Simulation summary

DFT-r2SCAN predicts that Au8Mn3Cu (space group C2/m) (remark: another spin order may be lower) has a total spin moment per formula unit of 12.76 μB.

r2SCAN+rVV10 gives SnB2F8 (space group C2/m, no. 12) a total magnetic moment of 0.00 μB per formula unit.

DFT-r2SCAN predicts that MgLi2Cl4 (space group Pc, no. 7) has a total magnetic moment of 0.00 μB/formula unit.

DFT (LDA) predicts that Fe4YLa3O12 (space group Im-3m, no. 229) (remark: another spin order may be lower) has a total spin moment of 10.03 μB per formula unit.

DFT-r2SCAN predicts that Ag5Ge2Cl9 (space group P-1, no. 2) has a net moment per formula unit of 0.00 μB.

DFT-PBEsol predicts that Sn3Ti10Sb3 (space group P-62m, no. 189) has a magnetic moment of 0.00 μB per formula unit.

DFT-r2SCAN gives TiMn2S4 (space group C2/m, no. 12) (remark: other calculations of this phase find no net moment) a net moment of 7.73 μB/formula unit.

DFT-r2SCAN predicts that VTaCa2O6 (space group P21/c, no. 14) has a net moment m per formula unit of 0.00 μB.

optB88-vdW gives VBiSe4 (space group P-6m2, no. 187) (remark: another spin order may be lower) a total spin moment of 1.03 μB per formula unit.

r2SCAN+rVV10 gives Ba2AgO2Br2 (space group I4/mmm) a magnetic moment of 0.00 μB per formula unit.

r2SCAN+rVV10 predicts that CdHgS2 (space group P-4m2, no. 115) has a magnetic moment of 0.00 μB/formula unit.

DFT-r2SCAN gives V3NbO10 (space group Pmn21, no. 31) a net magnetic moment of 0.00 μB/formula unit.

DFT-r2SCAN gives Sm2Mg3Hg (space group R-3m) (remark: 4f moments left out) a magnetic moment of 0.00 μB/formula unit.

DFT-r2SCAN predicts that Be2Sn2AsP3 (space group C2) has a magnetic moment per formula unit of 0.00 μB.

DFT-r2SCAN gives NbScEu2O6 (space group C2/m, no. 12) a magnetic moment per formula unit of 0.00 μB.

DFT-PBEsol gives Fe9WVTi (space group R3m, no. 160) (remark: another spin order may be lower) a net magnetic moment of 6.30 μB/formula unit.

DFT-r2SCAN predicts that Ga4ZnPt7 (space group P4mm, no. 99) has a total magnetic moment per formula unit of 0.00 μB.

PW91 predicts that Ni3Pd (space group Cmmm, no. 65) (remark: another spin order may be lower) has a net moment per formula unit of 2.29 μB.

DFT-r2SCAN predicts that CsBC2F8 (space group P21/m, no. 11) has a magnetic moment per formula unit of 0.00 μB.

r2SCAN+rVV10 gives Ga8As7N (space group F-43m, no. 216) a total spin moment of 0.00 μB per formula unit.

DFT-r2SCAN predicts that GaInCu2Se4 (space group I-42m, no. 121) has a net magnetisation of 0.00 μB per formula unit.

DFT-r2SCAN predicts that Gd2BO3F3 (space group P21/c, no. 14) has a total magnetic moment of 0.00 μB/formula unit.

DFT-r2SCAN predicts that HfNaRbF6 (space group P4/nmm, no. 129) has a total spin moment of 0.00 μB/formula unit.

PBE+U gives Cs2RbVF6 (space group P-1) (remark: another spin order may be lower) a net moment per formula unit of 2.0 μB.

r2SCAN+rVV10 predicts that SrRa2Cl6 (space group Immm, no. 71) has a net magnetic moment of 0.00 μB/formula unit.

DFT-HSE06 predicts that In2NiO4 (space group Imma, no. 74) has a magnetic moment of 0.00 μB per formula unit.

DFT-r2SCAN gives MnCuSe4 (space group P21/c, no. 14) a magnetic moment of 4.16 μB/formula unit.

DFT-r2SCAN predicts that EuAu5In (space group I-4m2) has a net magnetic moment of 6.98 μB/formula unit.

DFT-PBEsol gives VNb4N5 (space group C2/m, no. 12) (remark: not the ground state) a total spin moment of 0.00 μB/formula unit.

DFT-r2SCAN predicts that HfTlTeSe (space group P3m1, no. 156) has a net magnetic moment of 0.00 μB/formula unit.

DFT-r2SCAN gives Mn4Mg4Si3Ge (space group I4mm, no. 107) (remark: not the ground state) a total spin moment of 9.95 μB/formula unit.

r2SCAN+rVV10 predicts that RbSn2F5 (space group P21/m) has a magnetic moment of 0.00 μB per formula unit.